Simulation summary

compound	space group	method	result
hexagonal TaCoRu	P6₃/mmc, no. 194	r2SCAN meta-GGA	sizes of spin moments (with spin-orbit coupling, Co) 0.38 μB
4Hc-TaSe2	P63mc	r2SCAN+rVV10	sizes of spin moments (with spin-orbit coupling, Ta) 0.27 μB; net spin moment (with spin-orbit coupling) 0.54 μB per formula unit
monoclinic Cu₃(TeO₃)₂I₂	C2/m, no. 12	r2SCAN+rVV10	sizes of spin moments (with spin-orbit coupling, Cu) 0.58 μB
KMnIrP2	I-4m2	r2SCAN meta-GGA	sizes of spin moments (with spin-orbit coupling, Mn) 2.61 μB; sizes of spin moments (with spin-orbit coupling, Ir) 0.27 μB; net spin moment (with spin-orbit coupling) 1.96 μB per formula unit
Yb2AmSbO6	P21/c	r2SCAN meta-GGA	sizes of spin moments (with spin-orbit coupling, Yb) 0.22 μB; sizes of spin moments (with spin-orbit coupling, Am) 5.59 μB; net spin moment (with spin-orbit coupling) 6.04 μB per formula unit
tetragonal Yb₂Ru₃Ga₁₀	P4/mbm, no. 127	r2SCAN meta-GGA	sizes of spin moments (with spin-orbit coupling, Yb) 0.23 μB
hexagonal Sc₆FeTe₂	P6̄2m, no. 189	r2SCAN meta-GGA	sizes of spin moments (with spin-orbit coupling, Fe) 2.38 μB; net spin moment (with spin-orbit coupling) 2.04 μB per formula unit
orthorhombic VW₄O₁₂	Fmmm, no. 69	r2SCAN+U	sizes of spin moments (with spin-orbit coupling, V) 1.83 μB